Calculated properties

crystal & space group & experiment & method & remark & ΔE$_{f}$ [eV/atom] \\
\hline
Y3SbTe6 & C2/m & - & r2SCAN+rVV10 & - & -1.2 \\
Mn(SO2)2(AsF6)2 & Fdd2 & - & r2SCAN+U & - & -2.1 \\
UIn$_{2}$O$_{6}$ & P321, no. 150 & - & DFT-r2SCAN & - & -2.4 \\
AlLiS$_{2}$ & I-42d, no. 122 & - & PET-OMat-S (machine-learned potential) & - & -1.3 \\
LiNaMoO4 & I-4 & - & RPA@r2SCAN & - & -2.1 \\
CeAgNa$_{2}$Cl$_{8}$ & P-1, no. 2 & - & r2SCAN+rVV10 & - & -1.8 \\
PuCs$_{3}$Cl$_{7}$ & Cm, no. 8 & - & r2SCAN+U & - & -2.2 \\
ZnLaAs & P3m1, no. 156 & - & DFT-r2SCAN & - & -1.0 \\
HgSe$_{2}$ & Pa-3, no. 205 & - & r2SCAN+rVV10 & - & -0.1 \\
InCuCo$_{4}$ & F-43m, no. 216 & - & DFT-PBEsol & - & 0.2 \\
In2PbCl2Br2 & C2/m & - & TPSS & doubtful: it includes the strain energy of another functional's geometry & -0.9 \\
ThIn$_{2}$BaTe$_{4}$ & P2/m, no. 10 & - & r2SCAN+rVV10 & - & -1.1 \\
PtSnZrS$_{6}$ & P3m1, no. 156 & - & SCAN & doubtful: it includes the strain energy of another functional's geometry & -0.9 \\
V3Mn4C5 & P-3m1 & - & DFT-r2SCAN & - & -0.3 \\
Al$_{6}$Ge$_{5}$ & R-3c, no. 167 & - & DFT-HSE06 & doubtful: it includes the strain energy of another functional's geometry & 0.0 \\
rhombohedral BiAgSe$_{2}$ & - & BiAgSe2 (P-3m1): formation enthalpy -94.1 kJ/mol (298 K, EMF) & DFT-r2SCAN & - & -0.3 \\
AuKI$_{3}$ & P2$_{1}$/c, no. 14 & - & r2SCAN+rVV10 & - & -0.7 \\
GaSbO$_{4}$ & P1, no. 1 & - & DFT-PBEsol & - & -1.6 \\
Au2Sn & I4/mmm & - & DFT-r2SCAN & - & 0.0 \\
SbTeO & I4/mmm, no. 139 & - & MACE-MPA-0 (machine-learned potential) & doubtful: it relaxed to a cell whose proportions differ from the given one's by over 8% & -0.7 \\
Pb$_{3}$Eu$_{5}$ & I4/mcm, no. 140 & - & DFT-r2SCAN & - & -0.7 \\
Mg$_{2}$PbS$_{2}$Se & Cmc2$_{1}$, no. 36 & - & PET-MAD-S 1.6 (machine-learned potential) & - & -1.2 \\
PtIrRhCo & P4mm, no. 99 & - & DFT-r2SCAN & - & 0.0 \\
LiCu$_{2}$BP$_{2}$O$_{10}$H$_{2}$ & C2/c, no. 15 & - & DFT-r2SCAN & - & -1.9 \\